Computed values

DFT-r2SCAN run on Fe3Al in I4/mmm, #139 finished: aluminum site moment = -0.12 μB
DFT-r2SCAN run on Ca2YTaO6 in Pc finished: formation energy from the elements = -3.46 eV per atom
DFT-r2SCAN run on CaCu2Sn in P6_3/mmc, #194 finished: CIE 1976 lightness = 74, a* (CIELAB colour) = 7, CIELAB b* = 3, C*ab = 8
DFT-r2SCAN run on Sc3Rh2Al in P4/mmm, #123 finished: second-order elastic constant C11 = 168 GPa, second-order elastic constant C12 = 106 GPa, second-order elastic constant C13 = 91.3 GPa, second-order elastic constant C33 = 143 GPa, second-order elastic constant C44 = 62.7 GPa, second-order elastic constant C66 = 70.5 GPa